Calculated properties

PdTe5 in P-3m1, no. 164 by r2SCAN → magnetic moment per formula unit 0.00 μB
BaSbO3 in R-3 by HSE06 → magnetic moment per formula unit 0.00 μB
NaSnS in P-3m1, no. 164 by r2SCAN+rVV10 → magnetic moment per formula unit 0.00 μB
IrP2O5 in C2/m, no. 12 by r2SCAN+rVV10 → magnetic moment per formula unit 0.00 μB
MgMoO4·H2O in P-1, no. 2 by PBE → magnetic moment per formula unit 0.00 μB
CsKMnF6 in Cmcm, no. 63 by PBE+U (remark: another spin order may be lower) → magnetic moment per formula unit 3.00 μB
CrNbS2O10 in P4, no. 75 by AM05 (remark: another spin order may be lower) → magnetic moment per formula unit 2.60 μB
CoGaSb2 in P212121 by r2SCAN+rVV10 → magnetic moment per formula unit 0.00 μB